{"formula": "NbMnRuIr", "sg": "F-43m", "case": "(110) surface, 4.4 Å film", "xc": "PBEsol+DMFT", "max. long-lived d moment (PM state) [μ_B]": 3.831, "largest instantaneous d-electron local moment [μ_B]": 3.952}
{"formula": "Ga4Au3NiCa2", "sg": "P-4m2, No. 115", "xc": "PBEsol+DMFT", "max. long-lived d moment (PM state) [μ_B]": 0.090, "largest instantaneous d-electron local moment [μ_B]": 0.966, "quasiparticle mass enhancement factor m*/mb": 1.090}
{"formula": "Ti6NO2", "sg": "P-31m, No. 162", "case": "neutral vacant O site, 27-atom supercell", "xc": "PBEsol+DMFT", "max. long-lived d moment (PM state) [μ_B]": 0.118, "largest instantaneous d-electron local moment [μ_B]": 1.606}
{"formula": "Co5Si", "sg": "P-3m1, No. 164", "xc": "PBEsol+DMFT", "max. long-lived d moment (PM state) [μ_B]": 1.415, "largest instantaneous d-electron local moment [μ_B]": 1.796, "quasiparticle mass enhancement factor m*/mb": 2.882}
{"formula": "Cd2MnI5Cl", "sg": "Cm", "case": "-3% uniaxial strain along [100]", "xc": "PBEsol+DMFT", "max. long-lived d moment (PM state) [μ_B]": 4.868, "largest instantaneous d-electron local moment [μ_B]": 4.881}
{"formula": "MoMnPb2O6", "sg": "I4/m, No. 87", "xc": "PBEsol+DMFT", "max. long-lived d moment (PM state) [μ_B]": 4.550, "largest instantaneous d-electron local moment [μ_B]": 4.601}
{"formula": "Co2Ru3Mo", "sg": "P-6m2, No. 187", "xc": "PBEsol+DMFT", "max. long-lived d moment (PM state) [μ_B]": 0.564, "largest instantaneous d-electron local moment [μ_B]": 1.753, "quasiparticle mass enhancement factor m*/mb": 1.614}
{"formula": "InPdNiCoSb", "sg": "Pmm2, No. 25", "case": "1/1 superlattice", "xc": "PBEsol+DMFT", "max. long-lived d moment (PM state) [μ_B]": 0.307, "largest instantaneous d-electron local moment [μ_B]": 1.380, "quasiparticle mass enhancement factor m*/mb": 1.436}
{"formula": "Al2TiSi2", "sg": "P-3m1, No. 164", "xc": "PBEsol+DMFT", "max. long-lived d moment (PM state) [μ_B]": 0.213, "largest instantaneous d-electron local moment [μ_B]": 1.694, "quasiparticle mass enhancement factor m*/mb": 1.207}
{"formula": "CrRh3", "sg": "Pm-3m", "xc": "PBEsol+DMFT", "max. long-lived d moment (PM state) [μ_B]": 1.960, "largest instantaneous d-electron local moment [μ_B]": 2.817}
{"formula": "Al4W", "sg": "P1, No. 1", "case": "Al-site Fe (site 5 of 7), 1-in-24 replacement", "xc": "PBEsol+DMFT", "max. long-lived d moment (PM state) [μ_B]": 2.120, "largest instantaneous d-electron local moment [μ_B]": 2.467}
{"formula": "B2 AlRh", "case": "Rh-site Sc, 1-in-16 replacement", "xc": "PBEsol+DMFT", "max. long-lived d moment (PM state) [μ_B]": 0.083, "largest instantaneous d-electron local moment [μ_B]": 1.135}
{"formula": "GaPdRhNi", "sg": "F-43m, No. 216", "case": "(001)-plane biaxial strain: +2%", "xc": "PBEsol+DMFT", "max. long-lived d moment (PM state) [μ_B]": 0.723, "largest instantaneous d-electron local moment [μ_B]": 1.167}
{"formula": "Al3RhY3Ge2", "sg": "P-62m, No. 189", "xc": "PBEsol+DMFT", "max. long-lived d moment (PM state) [μ_B]": 0.006, "largest instantaneous d-electron local moment [μ_B]": 1.173, "quasiparticle mass enhancement factor m*/mb": 1.012}
{"formula": "Au4Cr", "sg": "C2/m, No. 12", "case": "+4.5% (001) biaxial strain, out-of-plane dimension fixed", "xc": "PBEsol+DMFT", "max. long-lived d moment (PM state) [μ_B]": 4.494, "largest instantaneous d-electron local moment [μ_B]": 4.556}
{"formula": "Lu2PdAg", "sg": "P4/mmm", "xc": "PBEsol+DMFT", "max. long-lived d moment (PM state) [μ_B]": 0.019, "largest instantaneous d-electron local moment [μ_B]": 0.763, "quasiparticle mass enhancement factor m*/mb": 1.004}
{"formula": "Co3Ge", "sg": "Fm-3m, No. 225", "xc": "PBEsol+DMFT", "max. long-lived d moment (PM state) [μ_B]": 1.752, "largest instantaneous d-electron local moment [μ_B]": 1.919, "quasiparticle mass enhancement factor m*/mb": 2.772}
{"formula": "Mn8Pt", "sg": "I4/mmm, No. 139", "xc": "PBEsol+DMFT", "max. long-lived d moment (PM state) [μ_B]": 0.751, "largest instantaneous d-electron local moment [μ_B]": 2.208, "quasiparticle mass enhancement factor m*/mb": 1.821}
{"formula": "V2CrIr2CuGa2", "sg": "P-4m2", "xc": "PBEsol+DMFT", "max. long-lived d moment (PM state) [μ_B]": 0.319, "largest instantaneous d-electron local moment [μ_B]": 1.981, "quasiparticle mass enhancement factor m*/mb": 1.251}
{"formula": "Fe5Co2Pd2Ni", "sg": "P4/mmm", "xc": "PBEsol+DMFT", "max. long-lived d moment (PM state) [μ_B]": 2.553, "largest instantaneous d-electron local moment [μ_B]": 2.770}
{"formula": "(110)-oriented FeCaBa2O6 surface", "sg": "Fm-3m, No. 225", "case": "8.7 Å slab", "xc": "PBEsol+DMFT", "max. long-lived d moment (PM state) [μ_B]": 2.837, "largest instantaneous d-electron local moment [μ_B]": 3.110}
{"formula": "Pd7Ru", "sg": "Fm-3m, No. 225", "xc": "PBEsol+DMFT", "max. long-lived d moment (PM state) [μ_B]": 0.846, "largest instantaneous d-electron local moment [μ_B]": 1.832}
{"formula": "ScRh2Si2", "sg": "I4/mmm", "case": "(100) surface, 3.9 Å film", "xc": "PBEsol+DMFT", "max. long-lived d moment (PM state) [μ_B]": 0.041, "largest instantaneous d-electron local moment [μ_B]": 1.141, "quasiparticle mass enhancement factor m*/mb": 1.036}
{"formula": "(100)-oriented Ga2TiZr2 surface", "sg": "P4/mbm, No. 127", "case": "3.5 Å slab", "xc": "PBEsol+DMFT", "max. long-lived d moment (PM state) [μ_B]": 1.335, "largest instantaneous d-electron local moment [μ_B]": 1.990, "quasiparticle mass enhancement factor m*/mb": 1.697}